{"compound": "YKSiS4", "space_group": "#4", "method": "r2SCAN", "elastic constant (C44) [GPa]": 9.0, "elastic constant (C55) [GPa]": 12.6, "elastic constant (C66) [GPa]": 18.7, "elastic constant (C15) [GPa]": -8.8, "elastic constant (C25) [GPa]": 0.0, "elastic constant (C35) [GPa]": -1.0}
{"compound": "FeIn2S4 (iron thioindate)", "space_group": "#121", "method": "r²SCAN+rVV10", "elastic constant (C11) [GPa]": 52.1, "elastic constant (C12) [GPa]": 35.2, "elastic constant (C13) [GPa]": 30.2, "elastic constant (C33) [GPa]": 53.0, "elastic constant (C44) [GPa]": 28.2, "elastic constant (C66) [GPa]": 34.0}
{"compound": "Al3Ca2", "space_group": "#166", "system": "spin-orbit: if heavy", "method": "linear response in r²SCAN", "electron-phonon coupling λ": 0.27}
{"compound": "KMoB2O6", "space_group": "#148", "method": "r²SCAN+U", "distance to the next valence band of its spin [eV]": 1.37}
{"compound": "(NH4)2Zn2P6O18·8H2O", "space_group": "P-1", "method": "r²SCAN+rVV10", "elastic constant (C11) [GPa]": 68.9, "elastic constant (C12) [GPa]": 23.6, "elastic constant (C13) [GPa]": 23.3, "elastic constant (C22) [GPa]": 63.0, "elastic constant (C23) [GPa]": 34.0, "elastic constant (C33) [GPa]": 65.9}
{"compound": "FeB-type zirconium monogermanide", "method": "r2SCAN", "formation energy [eV/atom]": -0.88}
{"compound": "LuP3O9 (lutetium metaphosphate)", "space_group": "#9", "system": "at a temperature of 300 K", "method": "r2SCAN", "cubic forces at classical thermal displacements percent of harmonic": 13}
{"compound": "ReTiS3Se", "space_group": "#160", "method": "r²SCAN+D3(BJ)", "density [g/cm³]": 6.093, "mean distance to the nearest neighbour [Å]": 2.426, "lattice constant a [Å]": 3.314, "lattice constant c [Å]": 35.18, "mean distance from the Re site to its 6 nearest neighbours [Å]": 2.450}
{"compound": "TcTl2Cl4F2", "space_group": "#12", "method": "r²SCAN+rVV10 shifted to the HSE06 gap", "onset of direct absorption at 1 per μm [eV]": 2.98, "calculated onset above band gap [eV]": 0.22, "onset of direct absorption at 10 per μm [eV]": 3.20, "direct absorption at 589 nm [per μm]": 0.00, "efficiency of an ideal solar cell 0.5 μm thick by direct absorption [%]": 4.0}
{"compound": "Ni6LaSi4", "space_group": "#187", "method": "r2SCAN", "formation energy [eV/atom]": -0.61}
{"compound": "MnTa15C16", "space_group": "#229", "system": "double counting: fixed, bands: pbesol, kelvin: 600", "method": "PBEsol+DMFT at 600 K with a fixed double counting", "magnetic ions' share of the states at the poorer edge of the gap by DMFT, taken as 0 if there is no gap or a wide band sets it [%]": 0.00}
{"compound": "C16H32O4", "space_group": "P-1", "method": "r²SCAN+rVV10 shifted to the HSE06 gap", "refractive index at long wavelengths": 1.57, "electronic permittivity": 2.48, "refractive index at 589 nm": 1.59, "birefringence at long wavelengths": 0.056, "birefringence at 589 nm": 0.062, "Abbe number": 62}
{"compound": "W2SSe3", "space_group": "#156", "system": "Mo-on-W substitution (Mo_W) (site 4 of 4), 1 out of 12", "method": "r²SCAN+rVV10", "calculated widest gap near the Fermi level [eV]": 0.822, "calculated gap between filled and empty levels [eV]": 0.822}
{"compound": "TaRb2Po3O12", "space_group": "#166", "method": "r2SCAN", "mean Bader charge (Rb) [e]": 0.92, "mean Bader charge (Ta) [e]": 3.04, "mean Bader charge (Po) [e]": 2.95, "mean Bader charge (O) [e]": -1.15}
{"compound": "C14H16B2FeO4", "space_group": "C2/m", "method": "r²SCAN + spin-orbit coupling", "valence spin splitting [meV]": 0.00, "valence spin splitting coefficient α [eV Å]": 0.00, "conduction spin splitting [meV]": 0.00, "conduction spin splitting coefficient α [eV Å]": 0.00}
{"compound": "AlGa7O12", "space_group": "#2", "method": "r²SCAN + spin-orbit coupling", "valence spin splitting [meV]": 0.00, "valence spin splitting coefficient α [eV Å]": 0.00, "conduction spin splitting [meV]": 0.00, "conduction spin splitting coefficient α [eV Å]": 0.00}